Computed values

cubic RbKZnS (space group F-43m, no. 216) by DFT-HSE06 => cell volume 499.0 Å³, number of atoms in the cell 16, volume per atom 31.19 Å³
SiS2-type BeCl2 by r2SCAN+D3(BJ) => cell volume (12 atoms) 259.3 Å³
HfGeO4 (space group Cmmm) by DFT-PBEsol => cell volume 131.1 Å³, number of atoms in the cell 12
wurtzite SiGe (space group P63mc) by PET-MAD-S 1.6 (machine-learned potential) => cell volume (4 atoms) 85.64 Å³
orthorhombic Ti2PtSiGe (space group Cmmm, no. 65) by DFT-PBEsol => cell volume (20 atoms) 299.1 Å³
AgRuF7 (space group C2) by DFT-r2SCAN => cell volume 613.8 Å³, number of formula units Z 4
tetragonal Ta2FeC2 (space group P4/mbm, no. 127) by DFT-PBE => cell volume (Z = 2) 108.8 Å³
NbWFe2Co8 (space group P-4m2) by DFT-r2SCAN (remark: doubtful) => cell volume 286.2 Å³, number of atoms in the cell 24
monoclinic InGaS3 (space group Cc, no. 9) by DFT-PBEsol => cell volume 475.7 Å³, number of atoms in the cell 20
cubic Ga4As3Sb (space group P-43m, no. 215) by SCAN0 (remark: doubtful: the cell isn't fully relaxed) => cell volume 190.0 Å³, number of formula units Z 1, volume per atom 23.76 Å³
cubic K3Bi by SevenNet-0 (machine-learned potential) => cell volume (16 atoms) 669.0 Å³, volume per atom 41.81 Å³
Zr2Nb5 (space group R-3m) by DFT-r2SCAN => cell volume (hexagonal axes) 404.2 Å³, number of atoms in the cell 21, volume per atom 19.25 Å³
hexagonal GaS (space group P-6m2, no. 187) by DFT (LDA) => cell volume (Z = 4) 164.2 Å³
Zr2ScPt3Zn3 (space group Amm2) by r2SCAN+D3(BJ)-ATM => cell volume 309.1 Å³, number of atoms in the cell 18, volume per atom 17.17 Å³
orthorhombic Cd4SSe3 (space group Pmmm, no. 47) by DFT-PBEsol => cell volume 173.0 Å³, number of formula units Z 1
trigonal HfPt2S2Se4 (space group P3m1, no. 156) by r2SCAN+D3(BJ) => cell volume 196.2 Å³, number of formula units Z 1